{"compound": "RbCdAs", "space_group": "P4/nmm, No. 129", "method": "r²SCAN+rVV10", "unit cell volume (6 atoms) [Å³]": 172.7}
{"compound": "RbHgF3", "space_group": "P63/mmc, No. 194", "method": "r2SCAN meta-GGA", "cell volume V (Z = 2) [Å³]": 209.8}